DFT results

| Crystal | Theory | Remark | Calculated gap with tail states [eV] |
|---|---|---|---|
| a-SiO₂-Sc₂O₃ (molar ratio 97.4:2.6) | HSE06 hybrid DFT | a learned potential made the glass | 6.037 |
| a-Si₀.₉₁Ti₀.₀₉O₁.₂₄N₀.₅₁ | HSE06 hybrid DFT | a learned potential made the glass | 3.266 |
| Mg-Si-Ti-O-N glass (cation ratio Mg:Si:Ti = 48:45:7, N/(N+O) = 0.12) | HSE06 hybrid DFT | a learned potential made the glass | 4.025 |
| Si-Al-O-N glass (cation ratio Si:Al = 66:34, N/(N+O) = 0.07) | r2SCAN meta-GGA | a learned potential made the glass | 4.028 |
| a-SiO₂-Al₂O₃-MgO (molar ratio 53:20.5:26.5) | HSE06 hybrid DFT | a learned potential made the glass | 5.388 |
| a-Si₀.₆₃Y₀.₃₇O₁.₅₃N₀.₁₉ | r2SCAN meta-GGA | a learned potential made the glass | 4.190 |
| a-SiO₂-Ta₂O₅-Al₂O₃-TiO₂ (molar ratio 61.1:19.7:7.6:11.5) | HSE06 hybrid DFT | a learned potential made the glass | 4.786 |
| amorphous Si51Y35Al14 oxide | HSE06 hybrid DFT | a learned potential made the glass | 5.690 |
| a-SiO₂-SrO (molar ratio 86:14) | HSE06 hybrid DFT | a learned potential made the glass | 5.485 |